Simulation summary

crystal, space group, case, functional, remark, result, lab value
orthorhombic stannous selenide, Pnma, -, SG4, -, effective mass of electrons 0.19 m₀, -
Sc5CuGa4, P4/mmm, -, r2SCAN, -, interband ε2 at 3 eV 16; interband ε2 at 5 eV 9.2, -
Ti₃Mo₂Al, P4/mmm, -, HSE06, -, electronic density of states near the Fermi level (within about 0.4 eV) 0.715 states/eV per atom, -
CsCl-type thallium monochloride, -, -, AM05, -, polycrystalline shear modulus G 9.45 GPa; Young's modulus (isotropic average) 25.1 GPa; isotropic transverse contraction ratio 0.328; single-crystal elastic constant C11 42.4 GPa; single-crystal elastic constant C12 15.2 GPa; single-crystal elastic constant C13 15.2 GPa, "shear modulus 9.3 GPa, Young's modulus 24 GPa, Poisson's ratio 0.33 (CsCl type, 300 K, Hill average from single-crystal constants, ultrasonic pulse), C11 40.1 GPa (single crystal), C12 15.5 GPa (cubic, single crystal, 298 K)"
Mg5Cu, P4/mmm, -, r2SCAN, -, C11 79.1 GPa; C12 27.1 GPa; C13 38.3 GPa; C33 52.4 GPa; C44 35.5 GPa; C66 28.2 GPa, -
Ti₂V₂Si₃, C2/m, -, SG4, doubtful: it includes the strain energy of another functional's geometry, formation energy from the elements -0.56 eV per atom, -
Cmc21 Si2N2O(110) on P-1 Ca2V2O7(100), -, -, r²SCAN+rVV10 with HSE06 band edges, -, VBO (film − the substrate) 1.24 eV; CBO (film − the substrate) 3.38 eV, -
Y₂Au₄Zn₃Al, P4̄m2, -, r2SCAN, -, n(Y 4d) per atom summed over filled states 2.2; occupied Y 4d band centre relative to EF -2.36 eV; n(Au 5d) per atom summed over filled states 9.7; occupied Au 5d band centre relative to EF -5.12 eV; n(Zn 3d) per atom summed over filled states 10; occupied Zn 3d band centre relative to EF -7.53 eV, -
Bi2Cu2HfO4S2, I4/mmm, -, r2SCAN, -, magnitude of e²qQ/h at the Cu site 4.95 MHz; highest nuclear quadrupole resonance frequency of copper 2.48 MHz; main component Vzz of the EFG tensor at Hf 3.28 ×10²¹ V/m²; asymmetry parameter of the electric field gradient at Hf 0.00; magnitude of e²qQ/h at the Hf site 267 MHz; highest nuclear quadrupole resonance frequency of hafnium 57.2 MHz, -
Zn₂Sn₂SbAs₃, C2, at 300 K, r²SCAN+rVV10, -, lattice thermal conductivity along the a axis 13 W/(m K); lattice thermal conductivity along [010] 12 W/(m K); lattice thermal conductivity along the c axis 13 W/(m K), -
Y₈ZnP₃Te₄, R3̄m, -, r²SCAN+rVV10, -, C11 130 GPa; C12 37.5 GPa; C13 51.9 GPa; C33 117 GPa; C44 59.0 GPa; C14 -21.4 GPa, -
TaSeAt, F4̄3m, -, r²SCAN+rVV10, -, magnitude of the Ta spin magnetic moment with spin-orbit coupling 0.24 μ_B, -
La4CoSnSb, Cmcm, -, r2SCAN, -, main component Vzz of the EFG tensor at Sb -3.43 ×10²¹ V/m²; asymmetry parameter of the electric field gradient at Sb 0.25; magnitude of e²qQ/h at the Sb site 45.1 MHz; highest nuclear quadrupole resonance frequency of antimony 13.4 MHz, -
amorphous Y2Si2O7, -, -, r²SCAN+rVV10, a learned potential made the glass, mean Born effective charge of oxygen -1.97 e; mean Born effective charge of silicon 3.19 e; mean Born effective charge of yttrium 3.70 e, -
film of Mo₂GaC(0001) on Th₃N₄(0001), -, -, r²SCAN+rVV10, -, shortest interatomic distance across the interface 2.09 Å; interfacial dipole 1.86 eV, -
Y6ScAlN8, P2/m, "neutral Sc interstitial, 32-atom cell, from the pure elements", PBEsol, -, E_f 0.33 eV, -
MoRhP, Pnma, -, r2SCAN, -, interband ε2 at 0.5 eV 38; interband ε2 at 0.75 eV 37; interband ε2 at 1 eV 39; interband ε2 at 1.25 eV 35; interband ε2 at 1.5 eV 29; interband ε2 at 2 eV 29, -
K₃Tb₂ErO₆, C2/m, -, r2SCAN, -, effective mass of electrons 0.67 m₀, -
HgI₃, C2, -, r²SCAN+rVV10 shifted to the HSE06 gap, -, n∞ 2.51; clamped-ion dielectric permittivity ε(∞) 6.30; real part of the complex refractive index at 589 nm 2.91; zero-frequency electronic birefringence Δn(0) 0.810; 589 nm birefringence 1.320; photon energy hν at the 1 per micron onset of direct absorption 2.50 eV, -
VO₂F (vanadium dioxide fluoride), Cc, -, HSE06, -, theoretical bandgap 2.92 eV, -
Cu₂ZnSiTe₃S, Cm, -, r2SCAN, -, shortest Si–S bond length 2.20 Å; shortest Cu–S bond length 2.28 Å; shortest Zn–S bond length 2.42 Å; shortest Si–Te bond length 2.54 Å, -
PtCrSbO₆, P4₂nm, -, r²SCAN+U, -, magnitude of e²qQ/h at the Sb site 74.9 MHz; highest nuclear quadrupole resonance frequency of antimony 19.9 MHz, -
VPd₂Pt₃, P2₁/m, -, r2SCAN, -, K0 227 GPa, -
In2AsP, I-42d, "As on P's site, in the growth that favours it most", r²SCAN+rVV10 with HSE06 band edges, -, energy of formation for net charge 0 with the electron chemical potential at the VBM -0.01 eV, -